DFT results

| crystal | symmetry | case | measured | method | remark | result |
|---|---|---|---|---|---|---|
| ordered Cu₃In₀.₂Al₀.₈ | P4/mmm | - | - | r²SCAN | - | hull distance 24 meV per atom; cohesion energy 3.90 eV/atom; density of states at the Fermi level 0.24 per eV per atom; bare Sommerfeld coefficient 2.24 mJ/(mol K²); density 7.86 g/cm3 |
| a-FeCoNbSi (atomic ratio Fe:Co:Nb:Si = 44:37:12:7) | - | - | - | r²SCAN | a learned potential made the glass; some cells are partly ordered | lattice vibrational entropy at room temperature 3.54 k_B per atom; ZPVE 37.3 meV per atom |
| Co₂IrNi₃Ga₂ | P4̄m2 | (001)-plane biaxial strain: +0.75% | - | PBEsol+DMFT | - | γ 99.68 mJ/(mol K²) |
| MoCu₃ | Pmmn | lattice parameters set to MoNi₃ values | - | PBEsol+DMFT | - | γ 8.888 mJ/(mol K²) |
| ordered W₀.₄Mo₀.₆C | P6̄m2 | - | - | PBEsol+DMFT | - | γ 0.942 mJ/(mol K²) |
| Ti₄AgAl₅ | P4/mmm | - | - | r²SCAN | - | hull distance 34 meV per atom; cohesion energy 4.33 eV/atom; density of states at the Fermi level 0.67 per eV per atom; bare Sommerfeld coefficient 15.9 mJ/(mol K²); density 4.48 g/cm3 |
| hcp Pb | P63/mmc | started as C2/m | Pb (fcc, Fm-3m): standard entropy = 15.51 cal/(mol K) (298 K) | LDA | - | S_298.15 62.39 J/(mol K) |
| Ba3InO | Pm-3m | - | - | r2SCAN+rVV10 | - | hull distance 0.0 meV per atom; cohesion energy 3.87 eV/atom; density of states at the Fermi level 0.69 per eV per atom; bare Sommerfeld coefficient 8.20 mJ/(mol K²); density 5.49 g/cm3 |
| Ru₂Co₃Pd₂ | C2/m | - | - | PBEsol+DMFT | - | γ 65.471 mJ/(mol K²) |
| MgTi₅Co₄ | P4/mmm | - | - | r²SCAN | - | hull distance 56 meV per atom; cohesion energy 4.67 eV/atom; density of states at the Fermi level 0.54 per eV per atom; bare Sommerfeld coefficient 12.7 mJ/(mol K²); density 5.68 g/cm3 |
| VAl | R3̄m | - | - | PBEsol+DMFT | - | γ 6.478 mJ/(mol K²) |
| Ta₂Mn₇FeCd₂ | Pm | - | - | PBEsol+DMFT | - | γ 101.09 mJ/(mol K²) |
| Ni₃CuO | Pm3̄m | - | - | PBEsol+DMFT | - | γ 25.550 mJ/(mol K²) |
| La₂Pt₄GaSn₃ | P4̄m2 | - | - | r²SCAN | - | hull distance 21 meV per atom; cohesion energy 5.31 eV/atom; density of states at the Fermi level 0.50 per eV per atom; bare Sommerfeld coefficient 11.9 mJ/(mol K²); density 11.2 g/cm3; spin-orbit-corrected formation energy per atom -0.967 eV/atom |
| Ni₁₂In₂AlGa | I4/mmm | (001)-plane biaxial strain: -1.6% | - | PBEsol+DMFT | - | γ 91.02 mJ/(mol K²) |
| HfRu₃Ga₂ | P3̄m1 | - | - | r²SCAN | - | hull distance 0.0 meV per atom; cohesion energy 5.74 eV/atom; density of states at the Fermi level 0.59 per eV per atom; bare Sommerfeld coefficient 8.28 mJ/(mol K²); density 11.8 g/cm3; spin-orbit-corrected formation energy per atom -0.585 eV/atom |
| Y6Se3S2 | R-3m | - | - | r2SCAN+rVV10 | - | hull distance 14 meV per atom; cohesion energy 5.62 eV/atom; density of states at the Fermi level 0.45 per eV per atom; bare Sommerfeld coefficient 11.6 mJ/(mol K²); density 5.27 g/cm3 |
| Ca₂RhPt₃Ge₄ | P4̄m2 | - | - | r²SCAN | - | hull distance 3 meV per atom; cohesion energy 5.07 eV/atom; density of states at the Fermi level 0.34 per eV per atom; bare Sommerfeld coefficient 8.1 mJ/(mol K²); density 9.57 g/cm3; spin-orbit-corrected formation energy per atom -0.838 eV/atom |
| a-FeCoB (atomic ratio Fe:Co:B = 78:12:10) | - | - | - | r²SCAN | a learned potential made the glass | lattice vibrational entropy at room temperature 3.30 k_B per atom; ZPVE 42.4 meV per atom |
| a-FeTaB (atomic ratio Fe:Ta:B = 76:8:16) | - | - | - | r²SCAN | a learned potential made the glass | lattice vibrational entropy at room temperature 3.21 k_B per atom; ZPVE 45.4 meV per atom |
| Co₄Pt₅ | I4/mmm | - | - | r²SCAN | - | hull distance 48 meV per atom; cohesion energy 5.35 eV/atom; density of states at the Fermi level 0.73 per eV per atom; bare Sommerfeld coefficient 15.57 mJ/(mol K²); density 16.5 g/cm3; spin-orbit-corrected formation energy per atom -0.084 eV/atom |
| Pt₆Sn₂B | C2/m | - | - | r²SCAN | - | hull distance 79 meV per atom; cohesion energy 5.53 eV/atom; density of states at the Fermi level 0.28 per eV per atom; bare Sommerfeld coefficient 5.85 mJ/(mol K²); density 16.26 g/cm3; spin-orbit-corrected formation energy per atom -0.281 eV/atom |
| SrRh₃Ge₂ | P6/mmm | - | - | r²SCAN | - | hull distance 0.0 meV per atom; cohesion energy 5.07 eV/atom; density of states at the Fermi level 0.32 per eV per atom; bare Sommerfeld coefficient 4.56 mJ/(mol K²); density 8.52 g/cm3 |
| SrNiGe₃ | I4mm | - | - | PBEsol+DMFT | - | γ 4.130 mJ/(mol K²) |
| BaAu₂Zn₅ | Immm | - | - | r²SCAN | - | hull distance 84 meV per atom; cohesion energy 2.35 eV/atom; density of states at the Fermi level 0.42 per eV per atom; bare Sommerfeld coefficient 7.84 mJ/(mol K²); density 8.89 g/cm3; spin-orbit-corrected formation energy per atom -0.332 eV/atom |
| Fe-alloyed PdAl₂ (Fe site fraction 1/7 on the Pd sublattice) | - | - | - | r²SCAN | - | reaction volume change ΔV/V0 (elements → compound) 9.96 %; heat of formation -0.5422 eV/atom; energy relative to competing phases 0.0777 eV/atom |
| Ti₃SbN | Cmcm | - | - | r²SCAN | - | hull distance 13 meV per atom; cohesion energy 5.39 eV/atom; density of states at the Fermi level 0.76 per eV per atom; bare Sommerfeld coefficient 9.00 mJ/(mol K²); density 6.25 g/cm3; spin-orbit-corrected formation energy per atom -1.114 eV/atom |
| ThRhSb | F-43m | - | - | r2SCAN+rVV10 | - | CV,m at 50 K 33.6 J/(mol K); CV,m at 100 K 59.4 J/(mol K); CV,m at 200 K 70.5 J/(mol K); CV,m at 298 K 72.9 J/(mol K); CV,m at 600 K 74.4 J/(mol K); CV,m at 1000 K 74.7 J/(mol K) |
| SrAg₂In₃ | C2/m | - | - | r²SCAN | - | hull distance 29 meV per atom; cohesion energy 2.77 eV/atom; density of states at the Fermi level 0.33 per eV per atom; bare Sommerfeld coefficient 4.68 mJ/(mol K²); density 7.14 g/cm3 |
| 1T-SiTe₂ | - | - | - | r2SCAN+rVV10 | - | S_vib(50 K) 18.9 J/(mol K); S_vib(100 K) 47.4 J/(mol K); S_vib(200 K) 89.4 J/(mol K); S_vib(298 K) 117.0 J/(mol K); S_vib(600 K) 168.0 J/(mol K); S_vib(1000 K) 205.8 J/(mol K) |
| TiAu4 | Immm | - | - | r²SCAN | - | hull distance 30 meV per atom; cohesion energy 3.95 eV/atom; density of states at the Fermi level 0.44 per eV per atom; bare Sommerfeld coefficient 5.25 mJ/(mol K²); density 16.09 g/cm3; spin-orbit-corrected formation energy per atom -0.292 eV/atom |
| Au₅Zn₈ | - | - | - | r²SCAN | - | reaction volume change ΔV/V0 (elements → compound) -0.955 %; heat of formation -230 kJ/mol; energy relative to competing phases 22 kJ/mol |